Within vdW-DF3-opt2, Rb4PtAs2 (#166) is found to have a unit cell volume (hexagonal axes, 21 atoms) of 820.0 Å³.
fcc elemental silver was studied in PBE, where its unit cell volume equals 71.24 Å³ and its number of atoms in the cell equals 4.
Within r2SCAN+U, Fe2Mo3O8 (P63mc) is found to have a unit cell volume of 293.0 Å³, a number of atoms in the cell of 26 and a volume per atom of 11.27 Å³.
K2ZrH6 (P-62m) was studied in r2SCAN, where its unit cell volume equals 115.7 Å³ and its number of atoms in the cell equals 9.
Na2Ba3Sr3 (R3m) was studied in AM05, where its unit cell volume (hexagonal axes) equals 1221 Å³ and its number of formula units Z equals 3.
fcc calcium (#225) was studied in PBEsol, where its unit cell volume equals 162.3 Å³, its number of atoms in the cell equals 4 and its volume per atom equals 40.58 Å³.
Within MACE-MPA-0 (machine-learned potential), Na3AlF6 (sodium aluminum fluoride) (#139) is found to have a unit cell volume (Z = 2) of 298.1 Å³.
Within MACE-MPA-0 (machine-learned potential), TaNb3CO3 (R3m) is found to have a unit cell volume (hexagonal axes) of 268.5 Å³ and a number of atoms in the cell of 24.
Within AM05, Mg5ZnS2Te4 (P3m1) is found to have a unit cell volume (12 atoms) of 350.8 Å³ and a volume per atom of 29.23 Å³.
Within r2SCAN+D4, InAlAsSb (#25) is found to have a unit cell volume (8 atoms) of 226.6 Å³.
Within SevenNet-l3i5 (machine-learned potential), Ca4Se3 (#166) is found to have a unit cell volume (hexagonal axes) of 616.8 Å³, a number of formula units Z of 3 and a volume per atom of 29.37 Å³.
Within LDA, Ga8P3As2Sb3 (Pm) is found to have a unit cell volume of 374.2 Å³ and a number of formula units Z of 1.
Within r2SCAN, Ca5Al2Bi6 (#55) is found to have a unit cell volume (26 atoms) of 805.7 Å³ and a volume per atom of 30.99 Å³.
Within r2SCAN, inverse spinel magnesium indium oxide (#74) is found to have a unit cell volume (Z = 4) of 351.1 Å³.
Within r2SCAN+D3(BJ), SnS2 (tin(IV) sulfide) (#227) is found to have a unit cell volume of 1109 Å³ and a number of atoms in the cell of 48.
Ta2WTe3S3 (#8) was studied in rev-vdW-DF2, where its unit cell volume equals 406.6 Å³ and its number of atoms in the cell equals 18.
low cristobalite (silicon dioxide) was studied in rigid-ion Morse (force field), where its unit cell volume (Z = 4) equals 159.3 Å³.
MnFe5PtNi (Amm2) was studied in r2SCAN, where its unit cell volume (Z = 2) equals 200.1 Å³.
Within r2SCAN, MgNi4H5 (#87) is found to have a unit cell volume of 135.6 Å³ and a number of formula units Z of 2.
AgCu2GaS4 (#31) was studied in SevenNet-0 (machine-learned potential), where its unit cell volume equals 316.3 Å³, its number of formula units Z equals 2 and its volume per atom equals 19.77 Å³.
Within r2SCAN, Y2Zn2TaN5 (#11) is found to have a unit cell volume of 271.2 Å³ and a number of formula units Z of 2.
Within HSE06, BeZnGe2N4 (Ama2) is found to have a unit cell volume (32 atoms) of 329.1 Å³.
MgCoZn (#74) was studied in r2SCAN, where its unit cell volume equals 173.2 Å³, its number of formula units Z equals 4 and its volume per atom equals 14.43 Å³.
Zn3As2 (zinc arsenide) (#15) was studied in r2SCAN, where its unit cell volume (40 atoms) equals 807.6 Å³ and its volume per atom equals 20.19 Å³.
Within r2SCAN, Cs2AlH5 (#123) is found to have a unit cell volume (8 atoms) of 159.2 Å³.
Within PBE, CrV4N5 (#187) is found to have a unit cell volume of 84.90 Å³ and a number of atoms in the cell of 10.
Au2In3 (#164) was studied in PET-MAD-S 1.6 (machine-learned potential), where its unit cell volume equals 116.2 Å³ and its number of atoms in the cell equals 5.
Within PBEsol, CaMgTi2O6 (#31) is found to have a unit cell volume (Z = 2) of 209.0 Å³ and a volume per atom of 10.45 Å³.
AlB2-type scandium diboride (#191) was studied in r2SCAN, where its unit cell volume (Z = 1) equals 30.30 Å³ and its volume per atom equals 10.10 Å³.
Within rVV10, YAlHfN2 (#12) is found to have a unit cell volume of 287.4 Å³, a number of formula units Z of 4 and a volume per atom of 14.37 Å³.
BaSr2Lu2O5Te (I4mm) was studied in PBEsol, where its unit cell volume equals 834.7 Å³ and its number of formula units Z equals 4.
BaScCoO6 (#149) was studied in PBEsol, where its unit cell volume equals 131.6 Å³, its number of atoms in the cell equals 9 and its volume per atom equals 14.62 Å³.